r²SCAN predicts that YO in Pmmn has a convex hull distance ΔE_hull of 97 meV per atom, a cohesive energy of 6.61 eV/atom and a ρ of 4.66 g/cc.
r²SCAN+rVV10 predicts that C12H10CdN2O4 in #98 has a convex hull distance ΔE_hull of 193 meV per atom, a cohesive energy of 5.08 eV/atom and a ρ of 2.01 g/cc.
r²SCAN+rVV10 gives C14H13N5OZn in #2 a convex hull distance ΔE_hull of 234 meV per atom, a cohesive energy of 4.96 eV/atom and a ρ of 1.72 g/cc.
r²SCAN predicts that Rb2MgNp3O12 in R-3m has a convex hull distance ΔE_hull of 44 meV per atom, a cohesive energy of 5.53 eV/atom, a ρ of 5.85 g/cc and a heat of formation with spin-orbit effects included of -2.784 eV/atom.